DFT results

| crystal | space group | theory | result |
|---|---|---|---|
| CaPdCu<sub>2</sub>Si | Imm2, #44 | r2SCAN | first-neighbor distance r(Cu–Si) 2.31 Å; first-neighbor distance r(Pd–Si) 2.36 Å; first-neighbor distance r(Ca–Cu) 3.04 Å |
| RbHf<sub>2</sub>Br<sub>9</sub> | P2/c, #13 | r2SCAN+rVV10 | first-neighbor distance r(Hf–Br) 2.49 Å; first-neighbor distance r(Rb–Br) 3.65 Å |
| YZr<sub>2</sub>Cu | Immm, #71 | r2SCAN | first-neighbor distance r(Zr–Cu) 2.81 Å; first-neighbor distance r(Y–Cu) 2.99 Å |
| Ca<sub>2</sub>CuZn<sub>3</sub>Ge<sub>4</sub> | P-4m2, #115 | r2SCAN | first-neighbor distance r(Zn–Ge) 2.43 Å; first-neighbor distance r(Cu–Ge) 2.52 Å; first-neighbor distance r(Ca–Ge) 3.17 Å |
| PbBi<sub>6</sub>S<sub>10</sub> | R-3m, #166 | r2SCAN+rVV10 | first-neighbor distance r(Bi–S) 2.72 Å; first-neighbor distance r(Pb–S) 2.94 Å |
| RaMnSbF | P4/nmm | r2SCAN+rVV10 | first-neighbor distance r(Ra–F) 2.72 Å; first-neighbor distance r(Mn–Sb) 2.77 Å |
| CuI<sub>2</sub>Br<sub>4</sub> | P1, #1 | r2SCAN+rVV10 | first-neighbor distance r(Cu–Br) 2.32 Å; first-neighbor distance r(I–Br) 2.55 Å |
| Cs<sub>2</sub>Li<sub>2</sub>SrF<sub>7</sub> | C2/m, #12 | r2SCAN | first-neighbor distance r(Li–F) 1.94 Å; first-neighbor distance r(Sr–F) 2.57 Å; first-neighbor distance r(Cs–F) 2.86 Å |
| C<sub>15</sub>H<sub>14</sub>BrNO | C2, #5 | r2SCAN+rVV10 | first-neighbor distance r(H–O) 1.03 Å; first-neighbor distance r(C–H) 1.08 Å; first-neighbor distance r(C–N) 1.28 Å; first-neighbor distance r(C–O) 1.33 Å; shortest C–C distance 1.38 Å; first-neighbor distance r(C–Br) 1.90 Å |
| TiPtZnAl | F-43m, #216 | r2SCAN | first-neighbor distance r(Pt–Al) 2.69 Å; first-neighbor distance r(Ti–Zn) 2.69 Å |
| HgSc(CO3)2 | P-1 | r2SCAN | first-neighbor distance r(C–O) 1.26 Å; first-neighbor distance r(Sc–O) 2.06 Å; first-neighbor distance r(Hg–O) 2.27 Å |
| Bi<sub>2</sub>MgInO<sub>6</sub> | R3, #146 | r2SCAN | first-neighbor distance r(Mg–O) 2.06 Å; first-neighbor distance r(In–O) 2.13 Å; first-neighbor distance r(Bi–O) 2.24 Å |
| TlCaFe<sub>2</sub>Br<sub>8</sub> | P1, #1 | r2SCAN+U+rVV10 | first-neighbor distance r(Fe–Br) 2.32 Å; first-neighbor distance r(Ca–Br) 2.82 Å; first-neighbor distance r(Tl–Br) 3.24 Å |
| TlPdPaS3 (thallium palladium protactinium sulfide) | Cmcm | r2SCAN+rVV10 | first-neighbor distance r(Pd–S) 2.41 Å; first-neighbor distance r(Pa–S) 2.67 Å; first-neighbor distance r(Tl–S) 3.28 Å |
| Rb3SmCl6 (rubidium samarium chloride) | P21/c | r2SCAN+rVV10 | first-neighbor distance r(Sm–Cl) 2.69 Å; first-neighbor distance r(Rb–Cl) 3.17 Å |
| Pb<sub>2</sub>Y<sub>2</sub>O<sub>7</sub> | Fd-3m, #227 | r2SCAN | first-neighbor distance r(Pb–O) 2.15 Å; first-neighbor distance r(Y–O) 2.31 Å |
| Pt<sub>6</sub>InSb | P4/mmm, #123 | r2SCAN | first-neighbor distance r(Pt–In) 2.85 Å; shortest Pt–Pt distance 2.85 Å; first-neighbor distance r(Pt–Sb) 2.85 Å |
| Rb<sub>2</sub>PbSn<sub>2</sub>Se<sub>4</sub> | C2/m, #12 | r2SCAN+rVV10 | first-neighbor distance r(Sn–Se) 2.63 Å; first-neighbor distance r(Pb–Se) 3.06 Å; first-neighbor distance r(Rb–Se) 3.36 Å |
| CsZn2PuBr8 (cesium zinc plutonium bromide) | R-3 | r2SCAN+rVV10 | first-neighbor distance r(Zn–Br) 2.32 Å; first-neighbor distance r(Pu–Br) 2.88 Å; first-neighbor distance r(Cs–Br) 3.88 Å |
| BaGeS3 | P21/c | r2SCAN+rVV10 | first-neighbor distance r(Ge–S) 2.17 Å; first-neighbor distance r(Ba–S) 3.11 Å |
| Hf<sub>5</sub>MoZn<sub>4</sub> | P4/mmm, #123 | r2SCAN | first-neighbor distance r(Hf–Mo) 2.82 Å; first-neighbor distance r(Hf–Zn) 2.85 Å |
| C15H8ClNO2 | P-1 | r2SCAN+rVV10 | first-neighbor distance r(C–H) 1.08 Å; first-neighbor distance r(C–O) 1.23 Å; shortest C–C distance 1.35 Å; first-neighbor distance r(C–N) 1.38 Å; first-neighbor distance r(C–Cl) 1.74 Å |
| La<sub>3</sub>PdAl<sub>3</sub>Si<sub>2</sub> | P-62m, #189 | r2SCAN | first-neighbor distance r(Pd–Al) 2.76 Å; first-neighbor distance r(Al–Si) 2.87 Å; first-neighbor distance r(La–Pd) 3.00 Å |
| BaAgP | I41md | r2SCAN+rVV10 | first-neighbor distance r(Ag–P) 2.57 Å; first-neighbor distance r(Ba–Ag) 3.39 Å |
| Li<sub>4</sub>Dy<sub>3</sub>YS<sub>8</sub> | R-3m, #166 | r2SCAN | first-neighbor distance r(Dy–S) 2.73 Å; first-neighbor distance r(Li–S) 2.73 Å; first-neighbor distance r(Y–S) 2.73 Å |
| BiF<sub>4</sub> | I4<sub>1</sub>/amd, #141 | r2SCAN | first-neighbor distance r(Bi–F) 2.18 Å |
| CrNiPt14 | P4/mmm | r2SCAN | first-neighbor distance r(Cr–Pt) 2.72 Å; first-neighbor distance r(Ni–Pt) 2.72 Å; shortest Pt–Pt distance 2.72 Å |
| Pb<sub>3</sub>Sb<sub>8</sub>S<sub>15</sub> | C2/c, #15 | r2SCAN+rVV10 | first-neighbor distance r(Sb–S) 2.42 Å; first-neighbor distance r(Pb–S) 2.82 Å |
| CuSnAs<sub>2</sub> | Pmn2<sub>1</sub>, #31 | r2SCAN | first-neighbor distance r(Cu–As) 2.35 Å; first-neighbor distance r(Sn–As) 2.61 Å |
| Rb<sub>3</sub>AgS<sub>2</sub> | Ibam, #72 | r2SCAN+rVV10 | first-neighbor distance r(Ag–S) 2.39 Å; first-neighbor distance r(Rb–S) 3.18 Å |
| K<sub>6</sub>Br<sub>2</sub>Cl<sub>3</sub>F | C2/m, #12 | r2SCAN+rVV10 | first-neighbor distance r(K–F) 2.85 Å; first-neighbor distance r(K–Cl) 3.04 Å; first-neighbor distance r(K–Br) 3.15 Å |
| Ce<sub>2</sub>Pt<sub>2</sub>Pb | P4/mbm, #127 | r2SCAN | shortest Pt–Pt distance 2.84 Å; first-neighbor distance r(Ce–Pt) 2.94 Å; first-neighbor distance r(Pt–Pb) 3.15 Å |